{"formula": "Ni2B", "sg": "I4/mcm", "case": "face: (1 1 2)", "xc": "RPBE", "remark": "on (112)", "E_pzc from RPBE [V]": -0.02, "double-layer capacitance (RPBE) [μF/cm²]": 18.3}
{"formula": "PtCd2In", "sg": "P42/mnm", "xc": "RPBE", "remark": "on (111)", "E_pzc from RPBE [V]": -0.96, "double-layer capacitance (RPBE) [μF/cm²]": 21.4}